Computed values

With DFT (r2SCAN), we obtain for Na<sub>2</sub>N<sub>2</sub>O<sub>3</sub>·H<sub>2</sub>O (Pbcm, No. 57) a C11 of 92.9 GPa, a C12 of 31.6 GPa, a C13 of 27.9 GPa, a C22 of 69.4 GPa, a C23 of 15.5 GPa and a C33 of 67.3 GPa. With hybrid DFT (HSE06), we obtain for the nickel rhodium phosphide NiRhP<sub>6</sub> (C2/m, No. 12) a largest sphere-integrated Ni moment magnitude of 0.75 μ_B. Calculations on the (0001) surface of Ca2Pd6Si (R-3m) (10.1 Å film) with DFT (PBEsol) yield a surface energy of 1.4 J m-2. With r²SCAN+U, we obtain for the lithium copper vanadium fluoride LiCuVF<sub>7</sub> (C2/c, No. 15) (remark: the magnetic order is undecided) a net magnetic moment μ of 0.1 μB per atom. With DFT (LDA), we obtain for ordered Mg<sub>0.75</sub>Cd<sub>0.25</sub>S (P-43m, No. 215) a ⟨ε<sub>∞</sub>⟩ of 4.613, a long-wavelength refractive index n<sub>∞</sub> averaged over polarisation directions of 2.148 and a Δn (n<sub>e</sub> − n<sub>o</sub>) of 0.000. With DFT (r2SCAN), we obtain for Cu<sub>2</sub>AsO<sub>5</sub> (Cmcm, No. 63) a m<sub>h</sub>* along c of 3.7 m_e, a m*<sub>h</sub>,b of 10 m_e and a hole eff. mass (a direction) of 23 m_e. Calculations on the barium titanium fluoride BaTi<sub>2</sub>F<sub>11</sub> (Ima2, No. 46) with r²SCAN shifted to the HSE06 gap yield an absorption threshold for vertical transitions at α = 1 μm⁻¹ of 3.63 eV, a calculated absorption edge offset above E<sub>g</sub> of 0.51 eV, an absorption threshold for vertical transitions at α = 10 μm⁻¹ of 3.97 eV, a direct-transition absorption coefficient α(589 nm) of 0.00 per μm and an ideal PCE at 0.5 μm absorber thickness (direct transitions only) of 1.3 %. Calculations on orthorhombic RhLaO<sub>3</sub> (elements: metals) with hybrid DFT (HSE06) yield a formation energy of the most stable exchange antisite pair of 4.54 eV. With DFT (r2SCAN), we obtain for Si<sub>36.36</sub>N<sub>18.18</sub>O<sub>45.45</sub> glass (remark: a learned potential made the glass) a low-frequency dielectric constant of 4.69 and an optical dielectric constant of 2.55. Calculations on Cd3(BO3)2 (P-1) with evGW0 yield a calculated energy band gap of 4.3 eV. With r²SCAN+rVV10 with HSE06 band edges, we obtain for antisite Sc on the Sb sublattice in ScSbSe<sub>3</sub> (P2<sub>1</sub>/m, No. 11) (at the chemical potential limit most favorable to the defect) a ΔH<sub>f</sub> (E<sub>F</sub> = E<sub>VBM</sub> + E<sub>g</sub>/2) of 0.23 eV. Calculations on Mn<sub>2</sub>Ti<sub>3</sub>WP<sub>6</sub>O<sub>24</sub> (R3, No. 146) with r²SCAN+U yield a C11 of 215 GPa, a C12 of 102 GPa, a C13 of 91.5 GPa, a C33 of 173 GPa, a C44 of 57.3 GPa and a C14 of -5.0 GPa. Calculations on AgPtP<sub>2</sub>O<sub>8</sub> (P-1, No. 2) with hybrid DFT (HSE06) yield a calculated energy band gap of 0.0 eV. Calculations on the magnesium scandium rhenium nitride MgScReN<sub>4</sub> (Imma, No. 74) with DFT (r2SCAN) yield a calculated energy band gap of 1.9 eV. With PBEsol on HSE06 bands+SOC, we obtain for the yttrium scandium indium nitride YSc<sub>2</sub>InN<sub>4</sub> (Cmmm, No. 65) (biaxial ε<sub>∥</sub> = +0.5%, (001) plane) a 300 K electron mobility averaged over x, y and z of 213.7 cm²/(V s), an average electron mobility μ<sub>e</sub> parallel to the strain plane at room temperature of 175.4 cm²/(V s) and a μ<sub>n</sub> (300 K, normal to strain plane) of 290.4 cm²/(V s). Calculations on Ca3Ga2P4 (C2/c) with HSE06+SOC yield a S (undoped, highest-σ direction, 900 K) of 656 uV/K, a S (undoped, second-best conducting axis, 900 K) of 115 uV/K and an intrinsic Seebeck coefficient along the least conductive principal axis at 900 K of 292 uV/K. With HSE06+SOC, we obtain for CB electrons in ZrGe<sub>2</sub>O<sub>6</sub> (C2/c, No. 15) a thermopower S with 1e+18 carriers/cm³ at 900 K of -662 uV/K, a thermopower S with 1e+19 carriers/cm³ at 900 K of -464 uV/K, a thermopower S with 1e+20 carriers/cm³ at 900 K of -271 uV/K and a thermopower S with 1e+21 carriers/cm³ at 900 K of -97 uV/K. Calculations on the Ru-Rh-Ga compound RuRh<sub>2</sub>Ga<sub>3</sub> (P4/mmm, No. 123) with MACE-MPA-0 (machine-learned potential) (remark: without LO-TO splitting) yield a highest Γ-point phonon frequency of 210 cm-1. Calculations on the Ca-Pd-Au compound Ca<sub>4</sub>PdAu<sub>3</sub> (I4/mmm, No. 139) with DFT (r2SCAN) yield a bare Drude plasma energy of 6.02 eV, an energy of the lowest-lying plasmon of 10.60 eV, a localized surface plasmon resonance quality factor −ε<sub>1</sub>/ε<sub>2</sub> at 633 nm of 0.87, a solar absorptivity of the opaque material of 33 %, a fraction of daylight transmitted by a 10-nm-thick film of 43 % and a spectral width of the indefinite-permittivity range of 0.00 eV. With DFT (r2SCAN), we obtain for the (100) surface of Mn-Fe compound MnFe (Pmmn, No. 59) a vacuum work function of 3.6 eV. With DFT (PBEsol), we obtain for the gold indium sulfide AuInS<sub>2</sub> (R-3m, No. 166) (+1% uniaxial deformation along [0001]) an E(ε) − E(0) of 1.379 meV/atom and a uniaxial normal stress (compression negative) of 1.907 GPa. With DFT (PBEsol), we obtain for AlGa<sub>2</sub>P<sub>2</sub>As (P-3m1, No. 164) a softest optical mode frequency at q = 0 (negative if unstable) of 67.96 cm-1. Calculations on CsK₂UF₆ (R3, #146) with r²SCAN+U yield an electron effective mass of 0.61 m_e. Calculations on the copper zinc aluminum telluride CuZn<sub>2</sub>AlTe<sub>4</sub> (I-4, No. 82) (carriers: electrons) with PBEsol, with HSE06's band energies yield a magnitude of the thermoelectric power α for electron doping of 10¹⁸ cm⁻³ within that model of 220 uV/K and a m*<sub>DOS</sub> (electrons, HSE06 bands) of 0.14 m_e.